Simulation summary

crystal & space group & system & functional & remark & transition level above valence band (-1/-3) [eV] \\
\hline
monoclinic hafnium oxide & P2₁/c, No. 14 & S–W complex (SO–WHf) & DFT-r2SCAN & some electrons of S_O–W_Hf(-3) may be the host's own; a level of S_O–W_Hf may be missing & 4.49 \\